Compound & Space group & Method & Resistivity ρ$_{a}$ at room temperature [μΩ·cm] & ρ (I ∥ c) at room temperature [μΩ·cm] \\
\hline
hexagonal YRh$_{3}$B$_{2}$ & P6/mmm & r2SCAN & 77 & 14 \\
tetragonal Pt$_{2}$CuIn & P4/mmm & PBEsol + SOC & 10 & 6.1 \\
Hf3N & P6322 & r2SCAN & 120 & 39 \\
hexagonal TbPdAl & - & r2SCAN & 59 & 23 \\
orthorhombic LaTe$_{2}$ & Pma2 & PBEsol + SOC & 30 & 330 \\